Calculations on Br10Cl2Cs3Ir2Rb in #25 with HSE12 (remark: another spin order may be lower) yield a total magnetization per formula unit of 2.00 Bohr magnetons.

Calculations on Sc3Zr2In3 in P63/mcm with DFT (r2SCAN) yield a total magnetization per formula unit of 0.00 Bohr magnetons.

Calculations on K4Pt in #166 with r2SCAN+rVV10 yield a total magnetization per formula unit of 0.00 Bohr magnetons.

With DFT (r2SCAN), we obtain for Cr5Te6 in #148 a total magnetization per formula unit of 18.00 Bohr magnetons.

With DFT (PBE), we obtain for B4BaPt4 in #87 a total magnetization per formula unit of 0.00 Bohr magnetons.

With DFT (r2SCAN), we obtain for B3HfRe6 in #186 a total magnetization per formula unit of 0.00 Bohr magnetons.

With DFT (r2SCAN), we obtain for NbNiSi2Ti in #8 a total magnetization per formula unit of 0.00 Bohr magnetons.

Calculations on Ti2RhGa in P4/mmm with DFT (r2SCAN) yield a total magnetization per formula unit of 1.41 Bohr magnetons.